Calculated properties

CuIrAl4 [P4/mmm] (1/1 SL) was studied in hybrid DFT (HSE06), where its density of states within about 0.4 eV of the Fermi energy equals 0.338 states/eV per atom. CuTi2O2(PO4)2 [P21/c] was studied in r²SCAN+U, where its theoretical energy gap equals 2.5 eV.